Calculated properties

| formula | symmetry | theory | remark | maximum atomic magnetic moment μ_max [Bohr magnetons] | saturation magnetisation μ_0M_s [T] | unsigned degree of spin polarisation at EF [%] | FM stabilisation energy against the most favourable competing order [meV per magnetic atom] |
|---|---|---|---|---|---|---|---|
| palladium monocarbide (PdC) | P2_1/m | r2SCAN+rVV10 | the magnetic order is undecided | 0.30 | 0.10 | 34 | 0.0 |